DFT results

| Crystal | Symmetry | Theory | Result | measured |
|---|---|---|---|---|
| AuBe5-type ZrNi5 | F-43m, No. 216 | PBEsol+DMFT at 600 K with a fixed double counting, paramagnetic | PM-state E_gap (DMFT) 0.0 eV; DFT+DMFT mass enhancement factor 1.74; electronic specific heat coefficient γ per formula unit from dynamical mean-field theory 32.1 mJ/(mol K²); largest equal-time local moment ⟨m_z²⟩^(1/2) from dynamical mean-field theory (DMFT) 1.03 μB; largest long-lived local moment along one axis in paramagnetic DMFT 0.36 μB | band gap 0 eV (AuBe5 type, a metal, no gap), Sommerfeld coefficient 34.5 mJ/(mol K²) (AuBe5 type) |
| Tb(OH)2Cl | P21/m, No. 11 | r²SCAN+rVV10 | vibrational entropy S_vib at T = 50 K 9.0 J/(mol K); vibrational entropy S_vib at T = 100 K 30.0 J/(mol K); vibrational entropy S_vib at T = 200 K 72.6 J/(mol K); vibrational entropy S_vib at T = 298 K 108.6 J/(mol K); vibrational entropy S_vib at T = 600 K 187.8 J/(mol K); vibrational entropy S_vib at T = 1000 K 252.6 J/(mol K) | - |
| NaBeP | P63/mmc | a learned potential, harmonic, on a structure that the potential relaxed and DFT didn't | upper edge divided by lower edge of the lowest-frequency gap in the phonon spectrum computed with a machine-learning force field (1 without a gap) 1.45; MLIP zero-point energy E_ZPE 58.3 meV atom⁻¹; MLIP vibrational entropy S_vib at 298 K 66.6 J/(mol K) | - |
| Cs7Cd3Br13 | I4/mcm, No. 140 | r²SCAN+rVV10 | vibrational entropy S_vib at T = 50 K 345 J/(mol K); vibrational entropy S_vib at T = 100 K 662 J/(mol K); vibrational entropy S_vib at T = 200 K 1033 J/(mol K); vibrational entropy S_vib at T = 298 K 1256 J/(mol K); vibrational entropy S_vib at T = 600 K 1654 J/(mol K); vibrational entropy S_vib at T = 1000 K 1946 J/(mol K) | - |
| Cs2CaF4 | I4/mmm, No. 139 | r2SCAN | constant-volume heat capacity (Cv, 50 K) 66.5 J/(mol K); constant-volume heat capacity (Cv, 100 K) 113.4 J/(mol K); constant-volume heat capacity (Cv, 200 K) 150.5 J/(mol K); constant-volume heat capacity (Cv, 298 K) 162.4 J/(mol K); constant-volume heat capacity (Cv, 600 K) 171.5 J/(mol K); constant-volume heat capacity (Cv, 1000 K) 173.6 J/(mol K) | - |
| RuMoS4Cl | P4/nmm, No. 129 | PBEsol+DMFT | Sommerfeld coefficient γ 12.733 mJ/(mol K²) | - |
| PbSb2Te4 | R-3m, No. 166 | r²SCAN+rVV10 | constant-volume heat capacity (Cv, 50 K) 109.9 J/(mol K); constant-volume heat capacity (Cv, 100 K) 153.3 J/(mol K); constant-volume heat capacity (Cv, 200 K) 168.7 J/(mol K); constant-volume heat capacity (Cv, 298 K) 172.2 J/(mol K); constant-volume heat capacity (Cv, 600 K) 173.6 J/(mol K); constant-volume heat capacity (Cv, 1000 K) 174.3 J/(mol K) | - |
| AgHg2BSe4 | I-4, No. 82 | r²SCAN+rVV10 | constant-volume heat capacity (Cv, 50 K) 85.6 J/(mol K); constant-volume heat capacity (Cv, 100 K) 135.2 J/(mol K); constant-volume heat capacity (Cv, 200 K) 170.4 J/(mol K); constant-volume heat capacity (Cv, 298 K) 184.0 J/(mol K); constant-volume heat capacity (Cv, 600 K) 195.2 J/(mol K); constant-volume heat capacity (Cv, 1000 K) 197.6 J/(mol K) | - |